rSCAN predicts that cubic YLaAl₄ (F-43m, #216) (remark: doubtful: it includes the strain energy of another functional's geometry) has a ΔHf of -0.6 eV per atom.
r2SCAN+rVV10 predicts that a Pnma SrH₂ (001)/F-43m CdS (110) junction has an ideal work of separation of 0.768 J/m^2, a shortest distance across the interface of 1.87 angstrom and a potential step due to the interface dipole of -1.74 eV.
r2SCAN+rVV10 and r2SCAN gives triclinic Tl₂GeS₃ (P-1, #2) an effective LO phonon energy ħω_LO of 18 meV.
r2SCAN + SOC predicts that holes in monoclinic TaMg₂N₃ (C2/m, #12) has a highest power factor normalised by the relaxation time at 300 K with a Seebeck coefficient of magnitude no less than 100 microvolts per K of 12 ×10¹⁰ W/(m K² s).
r2SCAN+rVV10 gives monoclinic UAu₂K₂Te₄ (C2/m, #12) a cell volume per atom of 31 A^3/atom.
HISS gives monoclinic PtLi₂K₂O₄ (C2/m, #12) a calculated band gap Eg of 4.0 eV.
r2SCAN with HSE06 band edges predicts that Sr vacancy in Sr3ZnPdO6 (R-3c) (in the growth that favours it most) has an energy of defect formation with the Fermi level at the gap centre of 2.02 eV.
r2SCAN predicts that orthorhombic Ni₂BaSi (Pmmn, #59) has a lowest q = 0 optical phonon frequency ν_opt (minus sign if imaginary) of 52.32 cm-1.
HSE06 predicts that AgSbF6 (P42/mcm) has a calculated direct gap Eg^dir of 3.91 eV, a calculated band gap with SOC of 3.60 eV and a calculated smallest direct gap including spin–orbit coupling (SOC) of 3.72 eV.
r2SCAN+rVV10 predicts that tetragonal In₄AgNi (P4/mmm, #123) has a ΔHf of -0.1 eV per atom.
rVV10 gives orthorhombic BiSbS₃ (Pmn2₁, #31) a lowest q = 0 optical phonon frequency ν_opt (minus sign if imaginary) of 15.83 cm-1.
r2SCAN+rVV10 and r2SCAN gives tetragonal Al₂BaTe₄ (P4/nbm, #125) a Fröhlich coupling constant α for electrons of 0.785, a conduction-band polaron binding energy of 18 meV, a conduction-band polaron mass of 0.36 m0 and an effective LO phonon energy ħω_LO of 22 meV.
r2SCAN predicts that hexagonal In₆Pd₃Sr₂ (P-62m, #189) has a width of the hyperbolic region of 0.00 eV and an average interband dielectric loss factor ε″ over the 800–2500 nm band of 39.
r2SCAN gives orthorhombic Ga₂Ir₃La₃ (Cmcm, #63) a reflectivity for light of wavelength 450 nm of 51 %, a reflectivity for light of wavelength 550 nm of 52 %, a reflectivity for light of wavelength 633 nm of 51 % and a reflectivity for light of wavelength 650 nm of 51 %.
r2SCAN gives Li-natrolite (Li₂Al₂Si₃O₁₀·2H₂O) a wavenumber ν̃ of the most intense IR line of 957 cm-1, an integrated intensity of the strongest infrared absorption band of 1315 km/mol, a sum of infrared (IR) band intensities of 15088 km/mol and a highest longitudinal-optic (LO) polar mode frequency of 3735 cm-1.
PBEsol gives orthorhombic OsK₂O₂Br₃Cl (Fmm2, #42) a ΔHf of -1.2 eV per atom.
r2SCAN gives tetragonal Ir₄VY₂Si₃ (P-4m2, #115) a shortest Ir–Si bond length of 2.38 angstrom, a shortest V–Ir bond length of 2.46 angstrom and a shortest Y–Ir bond length of 3.11 angstrom.
r2SCAN+U predicts that orthorhombic FeMg₁₄CaO₁₆ (Pmmm, #47) has a bulk modulus B of 161 GPa.
Stillinger-Weber (force field) gives trigonal ordered Hg₀.₂₅Zn₀.₇₅S₀.₅Se₀.₅ (P3m1, #156) a Hill-averaged shear modulus GH of 27.98 GPa, a Young's modulus (Voigt–Reuss–Hill average) of 74.62 GPa, an elastic stiffness constant C11 of 113.5 GPa, an elastic stiffness constant C12 of 55.39 GPa, an elastic stiffness constant C13 of 53.40 GPa and an elastic stiffness constant C33 of 120.1 GPa.
r2SCAN+rVV10 predicts that P42/mnm GeO2(100) on Pn-3m Cu2O(110) has a shortest distance across the interface of 1.86 angstrom.
r2SCAN+U predicts that tetragonal Cr₂Y₂O₇ (I4₁/a, #88) has a distance to the convex hull of 38 meV/atom and a crystallographic density Dx of 5.32 g cm⁻³.
r2SCAN+rVV10 gives rhombohedral GaIrBa₂ (R3m, #160) a width of the hyperbolic region of 0.00 eV and an average interband dielectric loss factor ε″ over the 800–2500 nm band of 22.
HSE06 gives Br on Se's site in Hg4BeSe5 (I-4) (site 2c at 0 0.5 0.25) a donor level (+/0) above Ev of 0.62 eV and a donor ionization energy (+/0) of 0.00 eV.
HSE06 predicts that orthorhombic Pt₃Pd₃Nb₂ (Pmmn, #59) (m/n superlattice, m = 2, n = 2) has a ΔHf of -0.7 eV per atom.
r2SCAN+rVV10 and r2SCAN predicts that In2AlAsSe3 (Cm) has a dominant Raman mode frequency of 135 cm-1, an integrated intensity of the strongest Raman line as a percentage of the total of 46, a Raman scattering efficiency S of the strongest mode of 5300 ×10⁻⁹ per cm per sr, a total Raman efficiency S_tot of 11000 ×10⁻⁹ per cm per sr and an average high-frequency dielectric constant ε∞ of 7.31.
r2SCAN+SOC gives Pb substituting for Al in WAl12 (Im-3) (1 in 24) an average DOS within approximately ±0.4 eV of the Fermi level of 0.300 states/eV per atom.
G₀W₀@r2SCAN (with r2SCAN's spin-orbit coupling added) gives cubic Cs₉PTe₃ (Pm-3m, #221) a calculated minimum direct band gap (G0W0+SOC) of 1.56 eV and a calculated direct QP gap minus fundamental QP gap (G_0W_0, SOC included) of 0.00 eV.
r2SCAN predicts that tetragonal Al₄CON₂ (I-42m, #121) has a magnetic moment per atom of 0.0 μB per atom.
r2SCAN and r2SCAN+rVV10 predicts that rhombohedral ordered Cd₀.₅Zn₀.₅Te₀.₅Se₀.₅ (R3m, #160) has a static dielectric constant of 10.
r2SCAN+rVV10 gives a Pnma PtSi (101)/Cmcm FeAl₆ (001) junction an ideal work of separation of 2.75 J/m^2, a shortest distance across the interface of 2.40 angstrom and a CPD of 0.43 eV.
r2SCAN predicts that orthorhombic AuCs₃Si₄ (Pmmn, #59) (at 300 kelvin) has a median velocity of phonons carrying heat along the best-conducting direction of 1.4 km s⁻¹ and a median phonon scattering time for heat-carrying modes in the direction of best heat conduction of 4.9 ps.
r2SCAN, against HSE06's band edges gives a calcium-on-yttrium substitution (CaY) in monoclinic LaYO₄ (Cm, #8) an energy of the defect's acceptor level (E_VBM = 0) of 1.31 eV and a distance of the deepest charge transition level from the closer band edge of 1.31 eV.